Simulation summary

Calculations on K2SF2Cl4 (space group I4/mmm) with SevenNet-l3i5 (machine-learned potential) yield a volume of the conventional unit cell of 444.5 Å³ and a number of formula units Z of 2.

With MACE-MPA-0 (machine-learned potential), we obtain for Rb4AuCl3 (space group Cmmm) a volume of the conventional unit cell of 617.2 Å³ and a number of formula units Z of 2.

With HSEsol, we obtain for BeSe (space group P63mc) a volume of the conventional unit cell of 134.0 Å³ and a number of formula units Z of 4.

With PBEsol, we obtain for ZnFe2O4 (space group I41/amd) (remark: doubtful) a volume of the conventional unit cell (28 atoms) of 292.0 Å³ and a volume per atom of 10.43 Å³.

With r2SCAN, we obtain for Au2AgCuIn2 (space group C2) a volume of the conventional unit cell of 221.6 Å³ and a number of formula units Z of 2.

Calculations on In4TeSeS2 (space group P3m1) with LDA yield a volume of the conventional unit cell of 220.6 Å³, a number of formula units Z of 1 and a volume per atom of 27.57 Å³.

Calculations on eta-carbide Mo6Ni6C with PBE yield a volume of the conventional unit cell of 1291 Å³ and a number of atoms in the cell of 104.

Calculations on TiNb2Al9 (space group Fmmm) with LDA yield a volume of the conventional unit cell of 731.9 Å³, a number of formula units Z of 4 and a volume per atom of 15.25 Å³.

With MACE-MPA-0 (machine-learned potential), we obtain for PdAgO2 (space group C2/m) a volume of the conventional unit cell (16 atoms) of 232.1 Å³ and a volume per atom of 14.50 Å³.

With PET-OMat-S (machine-learned potential), we obtain for EuMnO2 (space group R-3m) (remark: not the ground state) a volume of the conventional unit cell (hexagonal axes) of 167.1 Å³, a number of formula units Z of 3 and a volume per atom of 13.93 Å³.

With r2SCAN, we obtain for Ca4Nb2O9 (space group P-3c1) a volume of the conventional unit cell (30 atoms) of 402.9 Å³.

Calculations on Hf3Si3N8 (space group R-3m) with PET-OMat-S+D3(BJ) (machine-learned potential) yield a volume of the conventional unit cell (hexagonal axes, Z = 3) of 450.2 Å³.

Calculations on GeBi2Te4 (space group R-3m) with rev-vdW-DF2 yield a volume of the conventional unit cell (hexagonal axes) of 682.5 Å³ and a number of atoms in the cell of 21.

Calculations on Sc2BrCl5 (space group P1) with HSE06+D3 yield a volume of the conventional unit cell of 223.0 Å³, a number of atoms in the cell of 8 and a volume per atom of 27.88 Å³.

Calculations on Ag2AuTlTiSe4 (space group P-42m) with PBEsol yield a volume of the conventional unit cell of 244.2 Å³ and a number of atoms in the cell of 9.

Calculations on BaCa2C3N6 (space group C2/m) with LDA yield a volume of the conventional unit cell of 367.7 Å³ and a number of atoms in the cell of 24.

Calculations on Al3InAsSb3 (space group Cm) with PBEsol yield a volume of the conventional unit cell of 460.7 Å³, a number of atoms in the cell of 16 and a volume per atom of 28.79 Å³.

Calculations on La2PtPd (space group Pmc21) with r2SCAN yield a volume of the conventional unit cell of 202.8 Å³ and a number of formula units Z of 2.

Calculations on Ca3CuAl3Sn2 (space group P-62m) with PBEsol yield a volume of the conventional unit cell of 198.9 Å³ and a number of formula units Z of 1.

Calculations on YLuSi2O7 (space group C2/m) with PET-OMat-S (machine-learned potential) yield a volume of the conventional unit cell (44 atoms) of 571.8 Å³ and a volume per atom of 13.00 Å³.

Calculations on Be3NbN3 (space group P-6m2) with r2SCAN yield a volume of the conventional unit cell of 55.51 Å³ and a number of atoms in the cell of 7.

Calculations on CuPF4 (space group R-3m) with LDA yield a volume of the conventional unit cell (hexagonal axes) of 202.5 Å³ and a number of formula units Z of 3.

Calculations on MnFe3Ni3 (space group R3m) with SevenNet-0 (machine-learned potential) yield a volume of the conventional unit cell (hexagonal axes, Z = 3) of 226.4 Å³.

With LDA, we obtain for MgZrCuAg (space group F-43m) a volume of the conventional unit cell (16 atoms) of 264.9 Å³.

Calculations on TaPt (space group Cmcm) with r2SCAN yield a volume of the conventional unit cell (8 atoms) of 133.1 Å³ and a volume per atom of 16.64 Å³.

With HISS, we obtain for Ta5Mo (space group Cmmm) a volume of the conventional unit cell of 211.3 Å³ and a number of atoms in the cell of 12.

Calculations on MgIn2SnS4 (space group I-42m) with PET-OMAD-S (machine-learned potential) yield a volume of the conventional unit cell (Z = 2) of 377.7 Å³ and a volume per atom of 23.61 Å³.

With PET-OMat-S (machine-learned potential), we obtain for MoTi2Al (space group Fm-3m) a volume of the conventional unit cell (16 atoms) of 256.4 Å³ and a volume per atom of 16.02 Å³.

With vdW-DF3-opt2, we obtain for siderite (FeCO3) (space group R-3c) a volume of the conventional unit cell (hexagonal axes, 30 atoms) of 285.9 Å³.

Calculations on Th4N4BrCl3 (space group I4mm) with r2SCAN yield a volume of the conventional unit cell of 480.7 Å³, a number of formula units Z of 2 and a volume per atom of 20.03 Å³.

With PET-OMat-S (machine-learned potential), we obtain for TiGe2 (space group Immm) a volume of the conventional unit cell of 98.08 Å³ and a number of atoms in the cell of 6.

Calculations on Ga3AlP2As2 (space group R3m) with PET-OMat-S (machine-learned potential) yield a volume of the conventional unit cell (hexagonal axes) of 533.9 Å³, a number of formula units Z of 3 and a volume per atom of 22.24 Å³.